First-principles data

B1 BeO by PBEsol+D3(BJ) => unit-cell volume 46.64 Å³, number of atoms in the cell 8
Zr₃CN₂ (space group P3̄m1) by r²SCAN => unit-cell volume 74.46 Å³, number of formula units Z 1
Li₂Cu₂O₃ (space group P2₁/m) by r²SCAN => conventional cell volume (14 atoms) 138.9 Å³, volume per atom 9.920 Å³
Ce8CoS17 (space group C2/m) by r²SCAN => cell volume (52 atoms) 1162 Å³